Simulation summary

α-quartz SiO2 [P3221], at 4.5 GPa by r²SCAN → entropy at 298.15 K 39.27 J/(mol K) [expt.: SiO2 (c II, P3121) at ambient pressure: standard entropy = 41.46 J/(mol K) (298.15 K, crystalline form stable below 848 K)]
Mg2STe [P3m1] by PBEsol → entropy at 298.15 K 131.88 J/(mol K)
GaAlAsBi [#156] by r²SCAN → entropy at 298.15 K 142.56 J/(mol K)
In₂SrP₂ [#166] by PET-OMAD-S (machine-learned potential) → entropy at 298.15 K 174.85 J/(mol K)
In₂Se₅ [#87] by r²SCAN → entropy at 298.15 K 289.45 J/(mol K)
ordered Sc₀.₈Al₀.₂N [#87] by PBEsol → entropy at 298.15 K 30.50 J/(mol K)
hcp palladium (Pd) by LDA → entropy at 298.15 K 36.63 J/(mol K) [expt.: Pd (Fm-3m): standard entropy = 8.9 cal/(mol K) (298 K)]
Al₂BaTe₄ [#97] by PET-OMAD-S (machine-learned potential) → entropy at 298.15 K 298.27 J/(mol K)
Ga₂ZrMg [#123] by r²SCAN → entropy at 298.15 K 126.76 J/(mol K)
tetragonal platinum(II) oxide (PtO) by PBEsol → entropy at 298.15 K 43.90 J/(mol K)
Sc₂O₂Te [#164] by PET-OMAD-S (machine-learned potential) → entropy at 298.15 K 118.95 J/(mol K)
calcium nitride (Ca3N2) [#194] by PBEsol → entropy at 298.15 K 123.35 J/(mol K) [expt.: Ca3N2 (Ia-3): standard entropy = 25 cal/(mol K) (298 K)]
BaMg2SbBi [P3m1] by PET-OMAD-S (machine-learned potential) → entropy at 298.15 K 209.20 J/(mol K)
calcium disulfide (CaS2) [#140] by r²SCAN → entropy at 298.15 K 83.19 J/(mol K)
Mg2Ni3Si [R-3m] by PBEsol → entropy at 298.15 K 154.62 J/(mol K)
delta′-NbN [P63/mmc], at 2.5 GPa by PET-OMAD-S (machine-learned potential) → entropy at 298.15 K 31.90 J/(mol K) [expt.: NbN (phase not stated) at ambient pressure: standard entropy = 8.25 cal/(mol K) (298 K)]